First-principles data

HgGa2Se2 (space group R-3m), electrons by r2SCAN + SOC → Seebeck coefficient at 600 K (doping 1e+18 per cm³) -563 μV/K, Seebeck coefficient at 600 K (doping 1e+19 per cm³) -366 μV/K, Seebeck coefficient at 600 K (doping 1e+20 per cm³) -184 μV/K, Seebeck coefficient at 600 K (doping 1e+21 per cm³) -73 μV/K
SrAgAlF6 (space group P-31c), n-type carriers by r2SCAN + SOC → Seebeck coefficient at 600 K (doping 1e+18 per cm³) -516 μV/K, Seebeck coefficient at 600 K (doping 1e+19 per cm³) -319 μV/K, Seebeck coefficient at 600 K (doping 1e+20 per cm³) -143 μV/K